Calculated properties

Compound & Space group & Functional & TCR at 300 K [% per K] & Volume resistivity at 77 K [μΩ-cm] & ρ_wire (8 nm, 300 K, best of three axes) [μΩ-cm] & Current-weighted electron mean free path at 300 K [nm] & Drude lifetime τ_D at T = 300 K [fs] & Electronic contribution to the thermal conductivity at 300 K (Wiedemann–Franz law) [W m-1 K-1] \\
\hline
SrSnP & P4/nmm & PBEsol + spin-orbit coupling & 0.35 & 7.5 & 52 & 7.6 & 8.3 & 21 \\
NbSn2 & Fddd, #70 & r2SCAN & 0.34 & 30 & 130 & 2.3 & 3.5 & 5.6 \\
Ir & P63/mmc & r2SCAN & 0.36 & 1.2 & 12 & 6.0 & 7.8 & 92 \\
L12 ScPd3 & Pm-3m, #221 & r2SCAN & 0.36 & 1.9 & 21 & 16 & 18 & 66 \\
V2Mo5 & C2/m, #12 & r2SCAN & 0.39 & 0.52 & 15 & 15 & 17 & 130 \\
Nd2Ni7P4 & Pmn21, #31 & PBEsol & 0.38 & 12 & 92 & 3.1 & 13 & 7.9 \\
ThPd2Ge2 & I4/mmm, #139 & PBEsol + spin-orbit coupling & 0.35 & 4.7 & 23 & 6.3 & 9.0 & 32 \\